First-principles data

zirconium monobromide (ZrBr) in P-3m1, No. 164 by PBE => net moment per formula unit 0.00 μB
GdC6N9 in Cmcm by r2SCAN => net moment per formula unit 7.00 μB
LuCaRbSe3 in P3m1, No. 156 by r²SCAN+rVV10 => net moment per formula unit 0.00 μB
NaIBr2 in R-3m, No. 166 by r²SCAN+rVV10 => net moment per formula unit 0.00 μB
Ni3Pd5 in P4/mmm by r2SCAN => net moment per formula unit 4.3 μB
HfCdCu3O6 in R3m, No. 160 by PBEsol (remark: another spin order may be lower) => net moment per formula unit 2.66 μB
Cd2SiO5 in Imm2 by r2SCAN => net moment per formula unit 0.00 μB
RuFeLaSi2 in I-4m2, No. 119 by r2SCAN => net moment per formula unit 0.3 μB
InSiPS2 in P21/m by r²SCAN+rVV10 => net moment per formula unit 0.00 μB
MnEu4S5 in I4/m, No. 87 by PBE => net moment per formula unit 23.0 μB
Ti11Fe17O42 in P1, No. 1 by r²SCAN+U => net moment per formula unit 44.00 μB
Ni3Ca6NaO12 in C2, No. 5 by r²SCANh (remark: the magnetic order is undecided) => net moment per formula unit 1.00 μB